Computed values

Crystal  Space group  System  Functional  Remark  Result
trigonal BaZr(PO4)2  P-3m1, trigonal  -  r2SCAN meta-GGA  -  elastic stiffness constant C11 168 GPa; elastic stiffness constant C12 79.2 GPa; elastic stiffness constant C13 31.5 GPa; elastic stiffness constant C33 82.3 GPa; elastic stiffness constant C44 44.0 GPa; elastic stiffness constant C14 13.2 GPa
Mg5RhAg  P4/mmm  -  r2SCAN meta-GGA  -  average atomic basin volume of magnesium from Bader analysis 7.7 Å^3; average atomic basin volume of rhodium from Bader analysis 56.0 Å^3; average atomic basin volume of silver from Bader analysis 42.9 Å^3
tetragonal NaAg5Cl8  I-4, tetragonal  -  r2SCAN+rVV10  -  optical dielectric constant (real part, 633 nm) 1.5; imaginary relative permittivity (2nk) at 633 nm 0.92
FrKAg2Te2  P-3m1  -  r2SCAN meta-GGA  -  direction-averaged hole mass m_h (harmonic mean) 0.180 mₑ
tetragonal Co2IrO6  P4_2/mnm, tetragonal  -  r2SCAN+U  -  elastic stiffness constant C11 313 GPa; elastic stiffness constant C12 270 GPa; elastic stiffness constant C13 172 GPa; elastic stiffness constant C33 564 GPa; elastic stiffness constant C44 149 GPa; elastic stiffness constant C66 251 GPa
U3Fe4Ge4  Immm  -  r2SCAN meta-GGA  -  max. atomic moment 2.69 μ_B; spontaneous magnetization 0.14 T; abs(P(E_F)) 57 %
rhombohedral ordered Mg0.2Cd0.2Zn0.6O  R3m, rhombohedral  -  PET-OMat-S+D3(BJ) (machine-learned potential)  -  incompressibility 121 GPa
orthorhombic Ca2MgAsP  Cmc2_1, orthorhombic  -  r2SCAN meta-GGA  -  average vibrational frequency of the calcium atoms 167 cm^-1; average vibrational frequency of the magnesium atoms 254 cm^-1; average vibrational frequency of the arsenic atoms 141 cm^-1; average vibrational frequency of the phosphorus atoms 233 cm^-1
zabuyelite (Li2CO3)  C2/c  -  r2SCAN meta-GGA  -  energy separation ΔE to the next valence band 0.04 eV
orthorhombic Ru2AlGe  Pmma, orthorhombic  -  r2SCAN meta-GGA  -  wavelength of the reflectance dip 700 nm; R at the reflectance dip 23 %
tetragonal MgPt6Sb  P4/mmm, tetragonal  -  r2SCAN meta-GGA  -  ρ × λ (worst axis) 17.9 ×10⁻¹⁶ Ω m²
cubic Fr2KAuF6  Fm-3m, cubic  -  r2SCAN shifted to the HSE06 gap  -  absorption threshold for vertical transitions at α = 10 μm⁻¹ 3.12 eV; direct optical absorption coefficient α at λ = 589 nm 0.00 per μm; ideal solar cell efficiency for a 0.5 μm thick absorber with direct absorption only 1.1 %
orthorhombic YbB4O7  Pmn2_1, orthorhombic  -  r2SCAN meta-GGA  -  conduction-band effective mass 0.68 mₑ
Cs3PbPu2O9  Cm  -  r2SCAN meta-GGA  -  average volume per atom 18.7 Å3/atom
hexagonal ScZn2  P6_3/mmc, hexagonal  -  r2SCAN+SOC  -  D(E) averaged from about 0.4 eV below to about 0.4 eV above E_F 0.743 states/eV per atom
tetragonal Zn5Ga4  I4/mmm, tetragonal  -  r2SCAN meta-GGA  -  average volume per atom 16.4 Å3/atom
orthorhombic GdRhIn2  Cmcm, orthorhombic  -  r2SCAN meta-GGA  -  electric field gradient (EFG) V_zz at indium nuclei 8.20 ×10²¹ V/m²; EFG asymmetry (In) 0.17; modulus of the indium nuclear quadrupole coupling e²Qq/h 153 MHz; In NQR frequency ν_NQR (highest line) 25.5 MHz
tetragonal YCu2ScO2Se2  P4mm, tetragonal  holes in the valence band  r2SCAN with spin–orbit coupling  The undoped crystal's own electrons and holes change the coefficient by 10 μV/K or more up to 10¹⁸ per cm³ at 900 K, and the second set's often at heavier doping and lower temperature too. Those values hang on the gap, and on giving electrons and holes the same relaxation time. r2SCAN usually makes a gap too narrow. HSE06 gives these bands a gap of 2.10 eV  maximum power factor per unit relaxation time (PF/τ) at 300 K 21 ×10¹⁰ W/(m K² s); maximum power factor per unit relaxation time (PF/τ) at 600 K 48 ×10¹⁰ W/(m K² s); maximum power factor per unit relaxation time (PF/τ) at 900 K 61 ×10¹⁰ W/(m K² s)
SbP2  C2/m  -  r2SCAN+rVV10  -  elastic stiffness constant C44 16.3 GPa; elastic stiffness constant C55 12.6 GPa; elastic stiffness constant C66 4.8 GPa; elastic stiffness constant C15 0.8 GPa; elastic stiffness constant C25 -5.2 GPa; elastic stiffness constant C35 -15.4 GPa
LiAsF6  R-3  -  r2SCAN with spin–orbit coupling  -  r2SCAN+SOC band gap 6.73 eV
monoclinic Tl2BaSn2Te4  C2/m, monoclinic  -  DFT (PBEsol)  without LO-TO splitting  highest-frequency Γ mode without LO–TO splitting 144 cm^-1
orthorhombic K2AgAs  Cmcm, orthorhombic  -  r2SCAN with spin–orbit coupling  -  intrinsic σ/τ along the a axis at 900 K 0.00067 ×10¹⁸ per Ω m s; σ_bb/τ at zero doping and T = 900 K 0.00060 ×10¹⁸ per Ω m s; σ_c/τ (undoped, 900 K) 0.0026 ×10¹⁸ per Ω m s
SrThBr6  R-3  -2% biaxial strain in the (0001) plane  HSE06+BSE  doubtful  electron–hole binding energy of the lowest direct excitonic state 1.567 eV; spectral position of the lowest-energy bright exciton 4.027 eV; BSE refractive index at 589 nm 1.990
tetragonal AgIn4AlSe8  P-42m, tetragonal  -  r2SCAN+rVV10 and r2SCAN  -  maximum TSM electromechanical coupling k² 3.3 %; highest transverse thin-film piezoelectric coefficient e_31,f 0.31 C/m²; (e_31,f²/ε)_max 1.1 GPa
Pb2HfSnO6  Imm2  -  PBEsol+U  -  conduction-band effective mass 0.38 mₑ
hexagonal HfNi6Ge4  P-6m2, hexagonal  -  r2SCAN meta-GGA  -  ρ × λ (worst axis) 19.4 ×10⁻¹⁶ Ω m²
Ba2Cu2UTe5  C2/m  -  r2SCAN+rVV10  -  largest on-site spin moment (sphere-integrated) 2.24 μ_B
monoclinic KNaCdSnS4  C2, monoclinic  -  TPSSh  -  onset energy of strong light absorption (abs. coeff. 10/μm) 3.745 eV; optical reflectivity at a wavelength of 589 nm 14.57 %; optical constant n at 589 nm 2.235; 589 nm extinction coefficient 0.000; optical constant n at 193 nm 2.164; 193 nm extinction coefficient 1.547
V2Mo2C3  C2/m  -  r2SCAN meta-GGA  -  abs. cross section per particle volume (small sphere in water, 400–700 nm) 12 μm²/μm³; abs. cross section per particle volume (small sphere in water, 700–1350 nm) 4.3 μm²/μm³
TiNb15  Pm-3m  +2.4% biaxial strain in the (110) plane, other dimensions held  DFT (PBEsol)  -  D(E) averaged from about 0.4 eV below to about 0.4 eV above E_F 1.495 states/eV per atom; elastic strain energy 22.08 meV/atom; avg. in-plane stress (+ = tension) 8.088 GPa
trigonal YAgNiF6  P-31c, trigonal  -  HSE06 hybrid DFT  -  max abs(m) in Ni atomic spheres 1.76 μ_B
GaAlS3  Cc  at 600 K  r2SCAN meta-GGA  -  lattice thermal conductivity 3.7 W/mK; k_L (no isotope scattering) 3.7 W/mK; lattice thermal conductivity κ_L for 100 nm grains 2.4 W/mK; lattice contribution to the thermal diffusivity 2.0 mm²/s; volumetric heat capacity at constant volume 1.81 MJ/(m³ K); heat-capacity-weighted anharmonic linewidth-to-frequency ratio in percent 2.5